Calculated properties

At the HSE06 level, NaNiCl3 (sodium nickel chloride) (#148) shows a cell volume (hexagonal axes, 30 atoms) of 649.5 Å³. According to r2SCAN, Na2CrO4 (sodium chromium oxide) (#122) has a volume of the unit cell of 422.8 Å³, a number of formula units Z of 4 and a volume per atom of 15.10 Å³. At the RPBE level, zinc-blende CdTe (F-43m) shows a unit cell volume (Z = 4) of 303.3 Å³. At the PBEsol level, CrZr2NbN4 (chromium zirconium niobium nitride) (#119) shows a volume of the conventional unit cell (16 atoms) of 173.0 Å³.